Computed values

Compound; Space group; Theory; Remark; Potential of zero charge in RPBE [V]; Double layer's capacitance in RPBE [μF/cm²]
Cu₇Te₆; P-3m1, no. 164; RPBE; on (10−12); 0.04; 13.1